{"formula": "Ba2OI2", "sg": "Ibam", "xc": "DFT-r2SCAN", "cell volume [Å³]": 730.2, "number of formula units Z": 4}